Compound, Symmetry, Functional, Remark, Result
rhombohedral Li15Mg2Si3, R-3m, PBE, -, total magnetic moment per formula unit 0.00 μB
monoclinic Tl4RaSe7, Pc, r2SCAN+rVV10, -, total magnetic moment per formula unit 0.00 μB
rhombohedral Zn2GaV3O8, R-3, r2SCAN+U, -, magnetic moment 0.00 μB per formula unit
rhombohedral LiCo3Ge2O8, R-3m, r2SCAN+U, -, total spin moment 0.00 μB/formula unit
monoclinic HfZr2Mn8Al, Cm, r2SCAN, the magnetic order is undecided, magnetic moment 0.00 μB/formula unit
monoclinic Ag2TeS3, Cc, r2SCANh, -, total magnetic moment per formula unit 0.00 μB
rhombohedral Ag7O8(O2), R-3m, r2SCAN, -, magnetic moment 1.71 μB per formula unit
MgPt15Si24, P3m1, r2SCAN, -, magnetic moment 0.00 μB per formula unit